Computed values

| Compound | Space group | Theory | Result |
|---|---|---|---|
| tetragonal NbMo<sub>7</sub> | P4/mmm, No. 123 | AM05 | unit cell volume 124.0 Å³; number of formula units Z 1 |
| hexagonal TiAgAl | P6<sub>3</sub>/mmc, No. 194 | SG4 | unit cell volume 97.08 Å³; number of atoms in the cell 6; volume per atom 16.18 Å³ |
| rhombohedral Ti<sub>2</sub>V<sub>2</sub>Mo<sub>3</sub> | R-3m, No. 166 | r²SCAN | unit cell volume (hexagonal axes, Z = 3) 321.3 Å³ |
| PdPtNi4B2 | Amm2 | GGA-PBEsol | unit cell volume (Z = 2) 163.6 Å³ |